{"formula": "Nb9O21(PO4)", "sg": "I-4", "xc": "r²SCAN", "minimum P–O interatomic distance [Å]": 1.54, "minimum Nb–O interatomic distance [Å]": 1.78}
{"formula": "HfAuCl6", "sg": "P-1", "xc": "LDA", "lowest zone-center optical phonon frequency (negative if imaginary) [1/cm]": 56.42}
{"formula": "Ca2Pd2Bi(100) surface", "sg": "C2/c", "case": "14.6 Å film", "xc": "r²SCAN", "DOS near E_F (about ±0.2 eV) [states/eV per atom]": 0.274}
{"formula": "SiC", "sg": "Imm2", "case": "+1.6% biaxial strain in the (100) plane", "xc": "r²SCAN", "a-axis lattice constant [Å]": 3.081, "lattice parameter b [Å]": 9.539, "c lattice constant [Å]": 4.572, "D_calc [g/cm^3]": 2.973, "⟨d_NN⟩ [Å]": 1.785, "d_min(Si–first shell) [Å]": 1.903, "experiment": "unstrained SiC (α, P63mc): density 3.17 g/cm³ (ceramic, sintered with B and Al additions, about 99% dense)"}
{"formula": "NaCrF6", "sg": "Pnma", "xc": "r2SCAN+U", "mean Bader charge on sodium atoms [e]": 0.92, "mean Bader charge on chromium atoms [e]": 2.50, "mean Bader charge on fluorine atoms [e]": -0.57}
{"formula": "K2La2O(BO3)2", "sg": "P21/c", "xc": "r²SCAN", "bulk-to-shear modulus ratio": 2.19, "longitudinal speed of sound [km s⁻¹]": 5.43, "transverse elastic wave velocity v_t [km s⁻¹]": 2.90, "v_m [km s⁻¹]": 3.24, "T_D [K]": 398, "minimum lattice thermal conductivity [W m-1 K-1]": 1.1}
{"formula": "Cu2GeSe3", "sg": "Cc", "case": "F on Se's site, site 4a at 0.38 0.08 0.13, in the growth that favours it most", "xc": "r2SCAN with HSE06 band edges", "remark": "further charges may be stable", "defect formation enthalpy with the Fermi energy at midgap [eV]": 1.69}
{"formula": "CdSnCl6", "sg": "R-3", "case": "on the lattice of CdRhCl6", "xc": "PBEsol", "photon energy at which the absorption coefficient reaches 10 μm⁻¹ [eV]": 2.939, "power reflection coefficient at 589 nm [%]": 16.93, "index of refraction at 589 nm": 2.398, "optical constant k at λ = 589 nm": 0.009, "index of refraction at 193 nm": 2.763, "optical constant k at λ = 193 nm": 0.866}
{"formula": "Se_Si at the abrupt SiO2/Si(001) interface", "case": "1.69×10¹⁴ per cm²", "xc": "HSE06", "remark": "another sort of site lies lower; energies inside the oxide are probably several eV too high; a lone dopant may differ; an idealized interface; this method failed its lab check", "substitutional impurity energy in the bulk of the silicon, referenced to the principal interfacial site [eV]": 0.86, "energy difference ΔE (substitutional site in the 2nd Si atomic plane minus main interfacial site) [eV]": 0.00, "ΔE(X_O, interface) vs. main interface site [eV]": -0.91, "energy for Si-site substitution in the SiO2 interior with respect to the main interfacial site [eV]": 7.47}
{"formula": "ZrSn4S7Se3", "sg": "P3m1", "case": "neutral antisite selenium on the tin sublattice (Se_Sn) (site 1 of 4), 45-atom cell", "xc": "r2SCAN0", "calculated maximum gap around the Fermi energy [eV]": 2.170, "calculated gap between the highest occupied and lowest unoccupied levels [eV]": 2.170}
{"formula": "NaTa3O8", "sg": "Ibam", "case": "interstitial Ta", "xc": "HSE06", "(+4/+1) CTL above the VBM [eV]": 3.52, "(+4/+1) CTL below the CBM [eV]": 0.71}
{"formula": "NaDyS2", "sg": "R-3m", "case": "at 300 K", "xc": "r²SCAN", "lattice contribution to the thermal conductivity parallel to a [W m-1 K-1]": 5.2, "κ_L,b [W m-1 K-1]": 5.2, "lattice thermal conductivity along the c axis [W m-1 K-1]": 2.2}